Calculated properties

At the LDA level, Co4Cu3 in I4/mmm, No. 139 (remark: another spin order may be lower) shows a total magnetic moment per formula unit of 5.83 μB.